Calculated properties

r2SCAN meta-GGA predicts that CuInSb2S5 in Cmc21 has a mass per unit volume of 4.82 g/cc.
r2SCAN meta-GGA gives AlGa3N3Sb in Cm a mass per unit volume of 4.961 g/cc, a mean nearest-neighbor separation of 1.988 Å, a unit-cell edge length a of 12.75 Å, a unit cell dimension b of 3.303 Å, a cell parameter along the c axis of 6.895 Å and a β (conventional cell) of 112.8 °.
r2SCAN meta-GGA predicts that Ta2VN5 in Pnma has a mass per unit volume of 8.20 g/cc, a formation energy with respect to competing phases of 111 meV/atom and a cohesive energy of the solid of 6.64 eV atom⁻¹.
r2SCAN meta-GGA gives Ti2GeC in R-3m a mass per unit volume of 5.577 g/cc, a mean nearest-neighbor separation of 2.279 Å, a unit-cell edge length a of 3.092 Å, a cell parameter along the c axis of 19.47 Å and a C-site bond length averaged over the 6 nearest neighbours of 2.121 Å. When Ti2GeC (H-phase, hexagonal, P63/mmc) is measured, the density is 5.64 g/cm³ (X-ray).
r2SCAN meta-GGA predicts that AgCu2NbSe4 in P-42m has a mass per unit volume of 5.39 g/cc, a formation energy with respect to competing phases of -9 meV/atom and a cohesive energy of the solid of 3.98 eV atom⁻¹.
r2SCAN+rVV10 gives amorphous Al80Mg20 oxynitride with 9% N (remark: a learned potential made the glass) a dens. of 3.02 g/cc.
r2SCAN+U predicts that Ba3FeSb2O9 in C2/m has a mass per unit volume of 6.84 g/cc.
r2SCAN+rVV10 predicts that Sr2MnSn2O8 in C2/m has a mass per unit volume of 5.51 g/cc, a formation energy with respect to competing phases of 51 meV/atom and a cohesive energy of the solid of 5.28 eV atom⁻¹.
r2SCAN meta-GGA predicts that Sr3La2Sb4 in P41 has a mass per unit volume of 5.35 g/cc, a formation energy with respect to competing phases of 35 meV/atom and a cohesive energy of the solid of 3.97 eV atom⁻¹.
r2SCAN+U gives Rb2MgCrF6 in I4/mmm a mass per unit volume of 4.23 g/cc.
r2SCAN+rVV10 predicts that tin selenide in P3m1 has a mass per unit volume of 5.397 g/cc, a mean nearest-neighbor separation of 2.749 Å, a unit-cell edge length a of 3.925 Å, a cell parameter along the c axis of 4.559 Å and a Se-site bond length averaged over the 3 nearest neighbours of 2.749 Å. Measurements on SnSe (orthorhombic, Pnma) find a density of 6.18 g/cm³.
r2SCAN meta-GGA gives BeGeN2 in Pna21 a mass per unit volume of 4.96 g/cc, a formation energy with respect to competing phases of -161 meV/atom and a cohesive energy of the solid of 5.08 eV atom⁻¹.
r2SCAN meta-GGA predicts that TbRe4Ge2 in Cmmm has a mass per unit volume of 14.38 g/cc, a formation energy with respect to competing phases of -28 meV/atom and a density of states at the Fermi level of 0.56 per eV per atom.
a learned potential predicts that amorphous Ga–Sb–S (10 at.% Ga, 11 at.% Sb and 79 at.% S) has a ρ_mass of 2.899 g/cc and an atomic density (N) of 38.213 atoms/nm³.
DFT (PBEsol) gives MnCuNi2Al4 in P4/mmm a mass per unit volume of 5.811 g/cc, a mean nearest-neighbor separation of 2.498 Å, a unit-cell edge length a of 3.996 Å, a cell parameter along the c axis of 6.152 Å and a Cu-site bond length averaged over the 8 nearest neighbours of 2.570 Å.
r2SCAN meta-GGA predicts that Ta5V in Cmmm has a mass per unit volume of 15.1 g/cc.